orthorhombic Ge2As2O (space group Cmc2_1, #36); HSE06 hybrid DFT; D_calc: 4.698 g/cm³; mean nearest-neighbour distance: 2.053 Å; cell parameter a: 10.67 Å; cell length b: 6.584 Å; cell parameter along the c axis: 6.259 Å; average nearest-neighbor distance at the 3-coordinate As site: 2.450 Å
cubic GeTe; vdW-DF3-opt2; D_calc: 6.24 g/cm³; E_compound − E_competing phases: 11 meV/atom [experiment: density = 6.19 g/cm³ (β, cubic)]
monoclinic Ge3WN6 (space group Pm, #6); r2SCAN meta-GGA; D_calc: 6.52 g/cm³; E_compound − E_competing phases: -7 meV/atom; energy of cohesion: 5.10 eV per atom
cubic La6Ga2NO (space group Fm-3m, #225); DFT (PBEsol); D_calc: 6.798 g/cm³; mean nearest-neighbour distance: 2.679 Å; cell parameter a: 9.933 Å; average nearest-neighbor distance at the 12-coordinate Ga site: 3.512 Å
amorphous Zr39Te61 oxide; r2SCAN+rVV10 (remark: a learned potential made the glass); material density: 5.25 g/cm³
trigonal MgMo2N4H2 (space group P-3m1, #164); r2SCAN+rVV10; D_calc: 5.82 g/cm³; E_compound − E_competing phases: -1 meV/atom; energy of cohesion: 5.00 eV per atom
orthorhombic Mg-Ti-In compound Mg2TiIn4 (space group Cmmm, #65); DFT (PBEsol); D_calc: 6.11 g/cm³; E_compound − E_competing phases: 62 meV/atom; DOS at EF: 0.63 per eV per atom
Ca6VS4O4 (space group I4/mmm); DFT (PBEsol); D_calc: 2.856 g/cm³; mean nearest-neighbour distance: 2.371 Å; cell parameter a: 7.484 Å; cell parameter along the c axis: 10.04 Å; average distance from O to the nearest atom: 1.967 Å; average distance from S to the nearest atom: 2.576 Å
CoP amorphous alloy (atomic ratio Co:P = 75:25); r2SCAN meta-GGA (remark: a learned potential made the glass); material density: 7.93 g/cm³
A15 Mo3Ir; DFT (PBEsol); D_calc: 13.23 g/cm³; E_compound − E_competing phases: 71 meV/atom; DOS at EF: 1.22 per eV per atom
monoclinic gold ruthenium telluride Au2RuTe3 (space group Pm, #6); r2SCAN+rVV10; D_calc: 10.49 g/cm³; E_compound − E_competing phases: 52 meV/atom; energy of cohesion: 3.82 eV per atom; DOS at EF: 0.18 per eV per atom
monoclinic nickel tin germanide Ni4SnGe3 (space group P2_1/m, #11); r2SCAN meta-GGA; D_calc: 8.38 g/cm³; E_compound − E_competing phases: 38 meV/atom; energy of cohesion: 4.40 eV per atom; DOS at EF: 0.29 per eV per atom